{"formula": "Co3Mn", "sg": "P4/mmm, No. 123", "xc": "PBEsol", "total magnetization [μB per formula unit]": 7.70}
{"formula": "AuPt2V", "sg": "P4/mmm, No. 123", "xc": "r2SCAN", "magnetic moment [μB/formula unit]": 0.00}
{"formula": "Al3PtFe2", "sg": "P4/mmm, No. 123", "xc": "r2SCAN", "total magnetic moment [μB/formula unit]": 0.00}
{"formula": "SnZr2S6", "sg": "P63/mmc, No. 194", "xc": "r2SCAN+rVV10", "magnetic moment [μB per formula unit]": 0.00}
{"formula": "VAgCs2Se4", "sg": "Fddd, No. 70", "xc": "r2SCAN+rVV10", "net magnetic moment [μB/formula unit]": 0.00}
{"formula": "InPt2Er", "sg": "P63/mmc, No. 194", "xc": "r2SCAN", "remark": "4f moments left out", "total spin moment [μB per formula unit]": 0.00}
{"formula": "TiScLa2O6", "sg": "P21/c, No. 14", "xc": "r2SCAN+U", "net moment per formula unit [μB]": 1.0}
{"formula": "pyrophanite (MnTiO3)", "sg": "R-3", "xc": "LDA", "remark": "in its own antiferromagnetic order", "magnetic moment [μB/formula unit]": 0.00}
{"formula": "Co2Tb2GeC", "sg": "Immm, No. 71", "xc": "r2SCAN", "remark": "4f moments left out", "total magnetic moment [μB per formula unit]": 0.00}
{"formula": "ThGeS4", "sg": "P21/c", "xc": "r2SCAN+rVV10", "total spin moment per formula unit [μB]": 0.00}
{"formula": "ReRb2Br6", "sg": "Fm-3m, No. 225", "xc": "mTASK", "remark": "not the ground state", "total magnetization [μB per formula unit]": 3.00}
{"formula": "Ti4Cu3Na5O12", "sg": "C2/m, No. 12", "xc": "r2SCAN+U", "net moment per formula unit [μB]": 0.00}